DFT results

rhombohedral ZnSnAsSb in R3m, rhombohedral / HISS+SOC / theoretical energy band gap: 0.44 eV
orthorhombic La6Ag2Al in Immm, orthorhombic / DFT-r2SCAN / La 5d partial density of states at the Fermi level per eV per La atom: 1.34 / La 4f partial density of states at the Fermi level per eV per La atom: 0.13 / Ag 4d partial density of states at the Fermi level per eV per Ag atom: 0.068 / Al 3p partial density of states at the Fermi level per eV per Al atom: 0.46
hexagonal Ca2Mg3Ag in P63/mmc, hexagonal / DFT-r2SCAN / main component V_zz of the EFG tensor at Ca: 0.15 ×10²¹ V/m² / Ca quadrupolar asymmetry parameter η_Q: 0.00 / modulus of the calcium nuclear quadrupole coupling e²Qq/h: 0.147 MHz / frequency of the uppermost Ca NQR line: 0.032 MHz / main component V_zz of the EFG tensor at Mg: -0.20 ×10²¹ V/m² / Mg quadrupolar asymmetry parameter η_Q: 0.70
cubic BeTe in F-43m, cubic, electrons in the conduction band / r²SCAN + SOC / (PF/τ)_max (300 K): 12 ×10¹⁰ W/(m K² s) / (PF/τ)_max (600 K): 33 ×10¹⁰ W/(m K² s) / (PF/τ)_max (900 K): 66 ×10¹⁰ W/(m K² s)
trigonal Rb2Bi2Ga2O7 in P-3m1, trigonal / DFT-HSE06 / theoretical E_g (direct): 4.67 eV / theoretical E_g (with SOC): 4.47 eV / theoretical direct band gap with SOC: 4.60 eV
orthorhombic Sn3Si2Ge in Imm2, orthorhombic, under biaxial strain of -1.5% in the (001) plane, other dimensions fixed / PBE0-1/3 / minimum optical phonon frequency ω_min at the Γ point (imaginary modes negative): 67.69 cm^-1
Mg4RhCu in I422 / HSEsol / V/N: 17.8 A^3/atom
orthorhombic InSb3 in Cmcm, orthorhombic / r²SCAN+rVV10 / mean atoms-in-molecules (AIM) charge on In: 0.49 e / mean atoms-in-molecules (AIM) charge on Sb: -0.16 e
β-Na2ThF6 / DFT-r2SCAN (remark: signs depend on the cell's orientation) / NLO coefficient d11: -0.37 pm/V
orthorhombic La2WO6 in Pmn21, orthorhombic / DFT-r2SCAN / single-crystal elastic constant C11: 196 GPa / single-crystal elastic constant C12: 97.6 GPa / single-crystal elastic constant C13: 85.3 GPa / single-crystal elastic constant C22: 204 GPa / single-crystal elastic constant C23: 100 GPa / single-crystal elastic constant C33: 199 GPa
tetragonal SrMg4Si2 in P42/mnm, tetragonal / DFT-r2SCAN (remark: metallic, and in good metals electrons carry most of the heat) / Pugh's ratio B/G: 1.42 / longitudinal sound velocity: 6.24 km s⁻¹ / shear sound velocity: 3.76 km s⁻¹ / mean sound speed: 4.16 km s⁻¹ / Θ_D: 438 K / minimum lattice thermal conductivity κ_min: 0.96 W m-1 K-1
orthorhombic Ca3Pd2Ga2 in Pbcm, orthorhombic, wavelength: 633, thickness: 10 / PBEsol, for the best-conducting or the mean polarisation (remark: above a zero of ε1 at 3.49 eV that is too damped to count) / energy of the first plasmon for the polarisation of highest conductivity or averaged over polarisations: 11.48 eV